compound, symmetry, case, method, remark, result
tetragonal Nb8In, I4/mmm, -, r²SCAN, -, bulk resistivity at room temperature 51.0 μΩ-cm
tetragonal Sc4MoSi3, I4/mcm, -, r²SCAN, -, bulk modulus B_0 116 GPa
orthorhombic Pd5Zn, Cmmm, -, r²SCAN, -, main component V_zz of the EFG tensor at Zn 0.53 ×10²¹ V/m²; EFG asymmetry (Zn) 0.28; magnitude of C_Q(Zn) 1.57 MHz; highest zero-field quadrupole resonance frequency of the Zn nuclei 0.464 MHz
leningradite (PbCu3V2O8Cl2), -, -, r²SCAN, -, splitting between the top valence band and the next same-spin band 0.05 eV
YZr2Pt9, P4/mmm, -, r²SCAN, -, R at λ = 450 nm 63 %; R at λ = 550 nm 57 %; R at λ = 633 nm 59 %; R at λ = 650 nm 59 %
rhombohedral Ca10Al6Ge9, R-3m, -, r²SCAN, -, "bulk modulus divided by modulus of rigidity 1.32; longitudinal wave speed c_L 5.53 km s⁻¹; transverse acoustic velocity 3.40 km s⁻¹; average acoustic velocity 3.75 km s⁻¹; Debye temperature θ_D 390 K; κ_ph,min 0.84 W/m-K"
zinc-blende BeSe, -, -, r²SCAN, -, "ω_LO,max 574 cm⁻¹"
monoclinic YSnF7, P2_1/c, antisite yttrium on the tin sublattice (Y_Sn), DD-RSH-CAM, further charges may be stable, trap level E_t − E_v (0/-1) 4.46 eV; trap depth E_c − E_t (0/-1) 7.55 eV